Computed values

ZnSnAsP [R3m]
functional: DFT (r2SCAN)
isochoric heat capacity (50 K): 30.4 J/(mol K)
isochoric heat capacity (100 K): 59.2 J/(mol K)
isochoric heat capacity (200 K): 84.4 J/(mol K)
isochoric heat capacity (298 K): 92.0 J/(mol K)
isochoric heat capacity (600 K): 97.6 J/(mol K)
isochoric heat capacity (1000 K): 99.2 J/(mol K)

CaNi3Sb2 [C2/m]
functional: PBEsol+DMFT
electronic heat capacity coefficient γ: 12.690 mJ/(mol K²)

LaMgPd [Pnma]
functional: DFT (r2SCAN)
energy above hull: 12 meV/atom
cohesive energy: 3.89 eV/atom
states at Fermi level: 0.70 per eV per atom
unenhanced Sommerfeld coefficient: 4.98 mJ/(mol K²)
density: 6.24 g/cm³

GdInO3 [P63cm]
functional: DFT (r2SCAN)
isochoric heat capacity (50 K): 18.5 J/(mol K)
isochoric heat capacity (100 K): 46.0 J/(mol K)
isochoric heat capacity (200 K): 83.5 J/(mol K)
isochoric heat capacity (298 K): 101.5 J/(mol K)
isochoric heat capacity (600 K): 118.0 J/(mol K)
isochoric heat capacity (1000 K): 122.0 J/(mol K)

cubic TaCo<sub>4</sub>Au [F-43m, no. 216]
functional: PBEsol+DMFT
electronic heat capacity coefficient γ: 45.894 mJ/(mol K²)

hexagonal CsRb<sub>4</sub>NaBi<sub>2</sub> [P-6m2, no. 187]
functional: r2SCAN+rVV10
energy above hull: 68 meV/atom
cohesive energy: 1.74 eV/atom
states at Fermi level: 0.09 per eV per atom
unenhanced Sommerfeld coefficient: 1.68 mJ/(mol K²)
density: 3.93 g/cm³
formation energy with spin-orbit coupling: -0.446 eV/atom

orthorhombic MgGeAsP [I2<sub>1</sub>2<sub>1</sub>2<sub>1</sub>, no. 24]
functional: DFT-PBEsol
mean linear thermal expansion coefficient at 300 K: 3.406 10⁻⁶/K
mean Grüneisen parameter at 300 K: 0.394
heat capacity at constant pressure at 300 K: 89.96 J/(mol K)
entropy at 298.15 K: 119.32 J/(mol K)

GaAlN2 [P3m1]
functional: DFT (r2SCAN)
vibrational entropy (50 K): 1.2 J/(mol K)
vibrational entropy (100 K): 8.4 J/(mol K)
vibrational entropy (200 K): 29.6 J/(mol K)
vibrational entropy (298 K): 51.6 J/(mol K)
vibrational entropy (600 K): 106.4 J/(mol K)
vibrational entropy (1000 K): 153.6 J/(mol K)